{"compound": "ScNi₁₂Sn₃", "space_group": "P4/mmm", "method": "r2SCAN", "magnetic moment per atom [μ_B/atom]": 0.06}
{"compound": "BeHgGeS4", "space_group": "I-4", "method": "SevenNet-0 (machine-learned potential)", "lowest optical phonon frequency at Γ (imaginary shown as negative) [cm^-1]": 53.09}